First-principles data

| Crystal | Symmetry | Functional | Reflectance (450 nm) [%] | Reflectance (550 nm) [%] | Reflectance (633 nm) [%] | Reflectance (650 nm) [%] |
|---|---|---|---|---|---|---|
| Sc2Zr | R32, rhombohedral | DFT (r2SCAN) | 59 | 55 | 57 | 56 |
| Zr6RuIn | R-3 | DFT (r2SCAN) | 53 | 57 | 58 | 58 |
| As4Pd7Y3 | C2/m, monoclinic | DFT (r2SCAN) | 44 | 44 | 44 | 44 |
| Be22Mo | Fd-3m, cubic | DFT (r2SCAN) | 49 | 59 | 59 | 58 |
| CaCu3Zn2 | Cmcm | DFT (r2SCAN) | 66 | 72 | 75 | 75 |
| CoPdZr6 | I4/mmm, tetragonal | DFT (r2SCAN) | 55 | 59 | 64 | 64 |
| Ag2AuMg | P4/mmm, tetragonal | DFT (r2SCAN) | 84 | 88 | 85 | 84 |
| Cu2GaTi3 | P4/mmm, tetragonal | DFT (r2SCAN) | 49 | 49 | 49 | 49 |
| C15 Ni2Yb | - | DFT (r2SCAN) | 47 | 58 | 58 | 58 |
| In2Mg3Zn2 | C2/m, monoclinic | DFT (r2SCAN) | 81 | 79 | 74 | 74 |
| InMg2Ni | P4/mmm, tetragonal | DFT (r2SCAN) | 73 | 63 | 70 | 71 |
| antiperovskite CSm3Tl | - | DFT (r2SCAN) | 54 | 47 | 48 | 48 |
| Cr2FeB2 | Immm | DFT (r2SCAN) | 55 | 54 | 56 | 56 |
| Al2MnNi | P4/mmm, tetragonal | DFT (r2SCAN) | 46 | 43 | 47 | 50 |
| Ag5La4Mg | P4/mmm, tetragonal | DFT (r2SCAN) | 52 | 60 | 62 | 61 |
| Ag6CaGa6 | Immm, orthorhombic | DFT (r2SCAN) | 71 | 71 | 74 | 74 |
| Al4AuBa2Si3 | P-4m2, tetragonal | DFT (r2SCAN) | 54 | 54 | 56 | 56 |
| AuTm2 | Pnma, orthorhombic | DFT (r2SCAN) | 46 | 52 | 54 | 53 |
| AsCoLi | P4/nmm, tetragonal | DFT (r2SCAN) | 38 | 44 | 44 | 44 |
| LaY4Al5 | P4/mmm | DFT (r2SCAN) | 62 | 62 | 63 | 63 |
| Li2Ni12P7 | P-6 | DFT (r2SCAN) | 45 | 54 | 54 | 54 |
| AlBaZn | Cmcm, orthorhombic | r2SCAN+rVV10 | 49 | 50 | 55 | 55 |
| Y2Rh2CuSi3 | Amm2 | DFT (r2SCAN) | 37 | 47 | 54 | 54 |
| AsFeZr | I4/mmm, tetragonal | DFT (r2SCAN) | 46 | 52 | 53 | 53 |
| IrMo2Ti3 | Cmmm, orthorhombic | DFT (r2SCAN) | 53 | 59 | 59 | 60 |
| C3N3P2Ti8 | P-3m1, trigonal | DFT (r2SCAN) | 45 | 48 | 58 | 60 |
| Cu6Sc2Zn | P-3m1, trigonal | DFT (r2SCAN) | 47 | 57 | 68 | 70 |
| As2BaPd2 | I4/mmm, tetragonal | DFT (r2SCAN) | 35 | 42 | 44 | 44 |
| AgSnSrY | F-43m, cubic | DFT (r2SCAN) | 53 | 48 | 48 | 47 |
| Ca2Ga3La | Cmmm, orthorhombic | DFT (r2SCAN) | 59 | 63 | 62 | 61 |
| Sr2Ni4Ga3Si | P-4m2 | DFT (r2SCAN) | 50 | 63 | 66 | 66 |
| GaRhZr | Pnma, orthorhombic | DFT (r2SCAN) | 49 | 50 | 53 | 53 |